Simulation summary

| formula | symmetry | functional | mean Bader atomic volume of carbon [Å3] | mean Bader atomic volume of hydrogen [Å3] | mean Bader atomic volume of oxygen [Å3] | mean Bader atomic volume of sulfur [Å3] |
|---|---|---|---|---|---|---|
| C14H12O8S4 | P-1 | r²SCAN+rVV10 | 8.1 | 6.2 | 15.7 | 24.2 |